1. a-Si3C (2.384 g/cc): r2SCAN+rVV10 (remark: a learned potential made the glass) pressure -4.4 GPa